compound & symmetry & theory & result \\
\hline
monoclinic Ba4OSb2 & P2_1/m & r2SCAN+SOC & valence-band spin splitting 0.00 meV; linear spin-splitting coefficient for holes 0.00 eV Å; spin-orbit-induced spin splitting in the conduction band 0.00 meV; spin-splitting coefficient αCB 0.00 eV Å \\
Ba2HfZrO6 & Fm-3m & r2SCAN+SOC & valence-band spin splitting 0.00 meV; linear spin-splitting coefficient for holes 0.00 eV Å; spin-orbit split-off energy of the conduction band 0.16 eV; spin-orbit-induced spin splitting in the conduction band 0.00 meV; spin-splitting coefficient αCB 0.00 eV Å \\